Computed values

## YAuSi2 [Cmcm]
r²SCAN results
energy above hull (E_hull): 107 meV atom⁻¹
E_coh: 4.81 eV atom⁻¹
electronic DOS g(EF): 0.26 per eV per atom
γ_bare: 2.40 mJ/(mol K²)
density: 7.57 g/cm3
ΔEf with SOC: -0.600 eV atom⁻¹

## Y2MnPt3Al4 [P-4m2, No. 115]
r²SCAN results
energy above hull (E_hull): 35 meV atom⁻¹
E_coh: 5.31 eV atom⁻¹
electronic DOS g(EF): 0.52 per eV per atom
γ_bare: 12.3 mJ/(mol K²)
density: 8.38 g/cm3
ΔEf with SOC: -1.021 eV atom⁻¹

## Y2Rh3Al [R-3m, No. 166]
r²SCAN results
energy above hull (E_hull): 24 meV atom⁻¹
E_coh: 5.64 eV atom⁻¹
electronic DOS g(EF): 0.42 per eV per atom
γ_bare: 5.88 mJ/(mol K²)
density: 8.00 g/cm3

## MnPd9Te2 [P4/mmm, No. 123]
r²SCAN results
energy above hull (E_hull): 79 meV atom⁻¹
E_coh: 3.96 eV atom⁻¹
electronic DOS g(EF): 0.67 per eV per atom
γ_bare: 19.1 mJ/(mol K²)
density: 10.9 g/cm3
ΔEf with SOC: -0.231 eV atom⁻¹

## Sc2Co2Ni15 [R-3m]
r²SCAN results
energy above hull (E_hull): 46 meV atom⁻¹
E_coh: 4.73 eV atom⁻¹
electronic DOS g(EF): 0.96 per eV per atom
γ_bare: 42.9 mJ/(mol K²)
density: 8.05 g/cm3

## SrPt2Sn2 [C2/m, No. 12]
r²SCAN results
energy above hull (E_hull): 62 meV atom⁻¹
E_coh: 4.74 eV atom⁻¹
electronic DOS g(EF): 0.33 per eV per atom
γ_bare: 3.85 mJ/(mol K²)
density: 9.89 g/cm3
ΔEf with SOC: -0.769 eV atom⁻¹

## Y6AuS5 [C2/m]
r²SCAN results
energy above hull (E_hull): 0.0 meV atom⁻¹
E_coh: 5.62 eV atom⁻¹
electronic DOS g(EF): 0.36 per eV per atom
γ_bare: 10.2 mJ/(mol K²)
density: 5.60 g/cm3
ΔEf with SOC: -2.061 eV atom⁻¹

## Pd4SnSb12 [Im-3, No. 204]
r2SCAN+rVV10 results
energy above hull (E_hull): 69 meV atom⁻¹
E_coh: 3.41 eV atom⁻¹
electronic DOS g(EF): 0.47 per eV per atom
γ_bare: 18.7 mJ/(mol K²)
density: 7.79 g/cm3
ΔEf with SOC: -0.179 eV atom⁻¹

## Sc4Pd3Ga16 [P4/mmm, No. 123]
r²SCAN results
energy above hull (E_hull): 0.0 meV atom⁻¹
E_coh: 3.74 eV atom⁻¹
electronic DOS g(EF): 0.23 per eV per atom
γ_bare: 12.7 mJ/(mol K²)
density: 6.83 g/cm3

## Hf2PdZn3 [Fmmm, No. 69]
r²SCAN results
energy above hull (E_hull): 54 meV atom⁻¹
E_coh: 3.92 eV atom⁻¹
electronic DOS g(EF): 0.73 per eV per atom
γ_bare: 10.32 mJ/(mol K²)
density: 11.02 g/cm3
ΔEf with SOC: -0.380 eV atom⁻¹

## CeAu4Cd2 [I4/mmm, No. 139]
r²SCAN results
energy above hull (E_hull): 0.0 meV atom⁻¹
E_coh: 3.38 eV atom⁻¹
electronic DOS g(EF): 0.44 per eV per atom
γ_bare: 7.35 mJ/(mol K²)
density: 13.32 g/cm3
ΔEf with SOC: -0.556 eV atom⁻¹

## Sc2MgAu [P4/mmm, No. 123]
r²SCAN results
energy above hull (E_hull): 73 meV atom⁻¹
E_coh: 3.76 eV atom⁻¹
electronic DOS g(EF): 0.77 per eV per atom
γ_bare: 7.20 mJ/(mol K²)
density: 6.17 g/cm3
ΔEf with SOC: -0.483 eV atom⁻¹